When NiCuS2 in Cmc21 is calculated with r2SCAN meta-GGA, the cell volume V is 261.4 Å³, the number of atoms in the cell is 16 and the volume per atom is 16.34 Å³.
When AlRuZr in P-62m is calculated with DFT (PBEsol), the cell volume V is 149.9 Å³ and the number of atoms in the cell is 9.
When PuSc3Li4Se8 in R-3m is calculated with r2SCAN meta-GGA, the cell volume V (hexagonal axes, 48 atoms) is 1036 Å³.
We ran BEEF-vdW on NaSmP2S6 in P21/c and found that its cell volume V (40 atoms) is 920.0 Å³.
When scrutinyite (PbO2) is calculated with r2SCAN meta-GGA, the cell volume V is 165.3 Å³ and the number of atoms in the cell is 12.
We ran PET-OMat-S (machine-learned potential) on RuNi3Sn4 in R3 and found that its cell volume V (hexagonal axes) is 400.5 Å³ and its number of formula units Z is 3.
We ran DFT (PBE) on Al2NP in Pmc21 and found that its cell volume V is 120.0 Å³ and its number of atoms in the cell is 8.
We ran r²SCAN+rVV10 on SrY3Te4 in I4/mmm and found that its cell volume V is 488.6 Å³, its number of atoms in the cell is 16 and its volume per atom is 30.54 Å³.
When ZnAuY4 in P4/mmm is calculated with DFT (PBEsol), the cell volume V is 152.8 Å³ and the number of atoms in the cell is 6.
We ran r²SCAN+U+rVV10 on CoO2H2 in C2/m and found that its cell volume V (10 atoms) is 78.90 Å³ and its volume per atom is 7.890 Å³.
We ran r2SCAN meta-GGA on AgCuAu2Sc2 in I4/mmm and found that its cell volume V is 420.9 Å³ and its number of atoms in the cell is 24.
We ran r2SCAN meta-GGA on Na2BeTiO4 in Pc and found that its cell volume V is 190.7 Å³ and its number of atoms in the cell is 16.